{"formula": "L12 Ag3Au", "case": "lattice parameters set to Ag3In values", "xc": "PBEsol", "average nearest-neighbour interatomic distance [Å]": 2.927, "mean Au-site bond distance (CN = 12) [Å]": 2.927}
{"formula": "K2AuSb", "sg": "Cmcm, no. 63", "xc": "HSEsol", "formation energy from the elements [eV/atom]": -0.54}